Calculated properties

DFT-r2SCAN run on Ni2PtSb (space group #123) finished: quadrupole coupling size (Sb) = 34.0 MHz, highest NQR line (Sb) = 10.1 MHz
r²SCAN+U run on ZnCoMnF6 (space group #163) finished: quadrupole coupling size (Co) = 98.5 MHz, highest NQR line (Co) = 21.1 MHz, field gradient Vzz (Mn) = 0.36 ×10²¹ V/m², field gradient's asymmetry (Mn) = 0.00, quadrupole coupling size (Mn) = 2.91 MHz, highest NQR line (Mn) = 0.873 MHz
DFT-r2SCAN run on LaHfGe3 (space group P63/mmc) finished: quadrupole coupling size (Hf) = 954 MHz, highest NQR line (Hf) = 204 MHz, field gradient Vzz (Ge) = -4.58 ×10²¹ V/m², field gradient's asymmetry (Ge) = 0.32, quadrupole coupling size (Ge) = 21.7 MHz, highest NQR line (Ge) = 3.58 MHz
DFT-r2SCAN run on Ag8Zn2In (space group #12) finished: quadrupole coupling size (In) = 62.6 MHz, highest NQR line (In) = 10.2 MHz
DFT-r2SCAN run on Ag5Ga2Al2 (space group #12) finished: quadrupole coupling size (Al) = 3.78 MHz, highest NQR line (Al) = 1.01 MHz
DFT-r2SCAN run on VGeAs (space group #129) finished: quadrupole coupling size (Ge) = 46.6 MHz, highest NQR line (Ge) = 7.77 MHz, field gradient Vzz (As) = -3.39 ×10²¹ V/m², field gradient's asymmetry (As) = 0.00, quadrupole coupling size (As) = 25.5 MHz, highest NQR line (As) = 12.7 MHz
DFT-r2SCAN run on Ta3AsTe3 (space group #176) finished: quadrupole coupling size (As) = 4.20 MHz, highest NQR line (As) = 2.10 MHz, field gradient Vzz (Te) = -11.4 ×10²¹ V/m², field gradient's asymmetry (Te) = 0.39
r²SCAN+U run on TlPbUCl6 (space group P-31c) finished: quadrupole coupling size (Cl) = 9.47 MHz, highest NQR line (Cl) = 4.94 MHz
r²SCAN+rVV10 run on C16H8F4I2N2S (space group C2/c) finished: quadrupole coupling size (S) = 37.0 MHz, highest NQR line (S) = 20.6 MHz, field gradient Vzz (I) = 132 ×10²¹ V/m², field gradient's asymmetry (I) = 0.06, quadrupole coupling size (I) = 2202 MHz, highest NQR line (I) = 660 MHz
r²SCAN+rVV10 run on SrGeF4 (space group #129) finished: quadrupole coupling size (Ge) = 89.4 MHz, highest NQR line (Ge) = 14.9 MHz
DFT-r2SCAN run on B2SO6 (space group #72) finished: quadrupole coupling size (S) = 5.22 MHz, highest NQR line (S) = 2.64 MHz
DFT-r2SCAN run on TiTaMn2 (space group P4/mmm) finished: quadrupole coupling size (Ta) = 215 MHz, highest NQR line (Ta) = 46.0 MHz, field gradient Vzz (Mn) = -0.52 ×10²¹ V/m², field gradient's asymmetry (Mn) = 0.44, quadrupole coupling size (Mn) = 4.12 MHz, highest NQR line (Mn) = 1.19 MHz